Calculated properties

an optimally tuned hybrid (PBE-based) predicts that SnNb2O6 (C2/c) has a tuned share of exact exchange at short range of 39.5 % and a spread of the Wannier function that it's tuned on of 2.31 Å². an optimally tuned hybrid (PBE-based) gives CaAg2Se2 (No. 164) a tuned share of exact exchange at short range of 31.2 % and a spread of the Wannier function that it's tuned on of 2.62 Å².